At the r2SCAN level, epsilon-TiH2 (I4/mmm) shows a CIE 1976 lightness of 78, a CIELAB a* of 1, a color parameter b* of 4 and a CIELAB chroma C* of 4.